Calculated properties

With DFT (r2SCAN), we obtain for BaIr2O5 [P-1] a cell volume (16 atoms) of 243.5 Å³.
With GFN1-xTB (tight binding), we obtain for CSi7 [Pm] a conventional cell volume of 300.3 Å³, a number of atoms in the cell of 16 and a volume per atom of 18.77 Å³.
Calculations on NaPd3H2 [P4/mmm] with DFT (r2SCAN) yield a unit cell volume of 69.84 Å³ and a number of formula units Z of 1.
Calculations on Fe3Rh5 [Im-3m] with DFT (r2SCAN) yield a cell volume (Z = 2) of 219.5 Å³ and a volume per atom of 13.72 Å³.
Calculations on K2CdO2 [Pbcn] with DFT (LDA) yield a unit-cell volume of 356.7 Å³ and a number of atoms in the cell of 20.
With DFT-PBEsol, we obtain for zinc telluride [P6422] a unit-cell volume of 150.9 Å³, a number of atoms in the cell of 6 and a volume per atom of 25.15 Å³.
With MS1, we obtain for TiRu2 [Fd-3m] a unit cell volume of 362.1 Å³ and a number of atoms in the cell of 24.
Calculations on barium magnesium fluoride [Cmc21] with PBE0 yield a volume of the unit cell of 354.2 Å³ and a number of atoms in the cell of 24.
Calculations on Hf3SnO8 [Cmmm] with DFT-PBEsol yield a unit-cell volume of 255.8 Å³, a number of atoms in the cell of 24 and a volume per atom of 10.66 Å³.
With PET-OMAD-S (machine-learned potential), we obtain for magnesium boron nitride [P4/mmm] a volume of the conventional unit cell of 74.86 Å³ and a number of atoms in the cell of 7.
With rigid-ion Morse (force field), we obtain for Sr2ZrTiO6 [I4/m] a unit cell volume of 262.0 Å³ and a number of atoms in the cell of 20.
Calculations on Cu2In2Se3S [C2] with HSE06+D3 yield a volume of the conventional unit cell of 366.6 Å³ and a number of atoms in the cell of 16.
With DFT (r2SCAN), we obtain for BaZn2AsP [Pnma] a unit cell volume (20 atoms) of 442.4 Å³.
Calculations on ordered Al1.5Ga0.5Se3 [Cm] with hybrid DFT (HSE06) yield a unit cell volume of 560.4 Å³ and a number of atoms in the cell of 20.
With DFT (r2SCAN), we obtain for Y6In2BO [Fm-3m] a cell volume V of 948.4 Å³, a number of atoms in the cell of 40 and a volume per atom of 23.71 Å³.
With r²SCANh, we obtain for CaY2S4 [Pnma] a volume of the unit cell of 664.4 Å³ and a number of atoms in the cell of 28.